DFT results

silver dithionate (P2₁/c)
functional: r2SCAN
K0: 16 GPa

VIBr₃ (Pmn2₁)
functional: r2SCAN+U+rVV10
electron density-of-states effective mass: 4.3 mₑ
300 K effective density of conduction-band states NC: 2.2e+20 per cm³
ΔE to next CB (same spin): 0.00 eV
exchange splitting between the conduction band minima of the two spin channels: 1.20 eV
hole effective mass: 5.1 mₑ
hole DOS effective mass: 3.9 mₑ

Hf₃Te₇ (R3̄), no spin
functional: rev-vdW-DF2
formation energy per atom: -0.63 eV per atom

YGa₄N₅ (Pca2₁)
functional: r2SCAN
ρ: 5.90 g/cm^3
ΔE vs. competing phases: 45 meV per atom
E_coh per atom: 4.81 eV per atom

Rh₂ZnPdBi₈ (I4/mmm)
functional: HSE06
volume per atom: 25.8 Å^3/atom

lithium thioindate (P3m1)
functional: WC
remark: doubtful: it includes the strain energy of another functional's geometry
formation energy per atom: -0.91 eV per atom

Y₁₃Co₂ (C2/m)
functional: r2SCAN
shear modulus: 26 GPa
tensile modulus: 64 GPa

NaAu(IO3)4 (P1), self-trapped electron
functional: r2SCAN
energy gain upon self-trapping: 0.87 eV
depth of the level below the bottom of the conduction band: 1.74 eV
lattice deformation energy: 0.87 eV